Computed values

- Hg6Se4TeS [No. 8]: PET-OMAD-S+D3(BJ) (machine-learned potential) cell volume 674.4 Å³, number of atoms in the cell 24, volume per atom 28.10 Å³
- Al5AsSb4 [No. 82]: r2SCAN meta-GGA cell volume (20 atoms) 561.6 Å³
- C10H14CuO4 [P21/c]: r2SCAN+rVV10 cell volume (58 atoms) 497.6 Å³, volume per atom 8.580 Å³
- Ba2SrSnTe4 [No. 38]: HSE06 hybrid DFT cell volume (Z = 4) 1283 Å³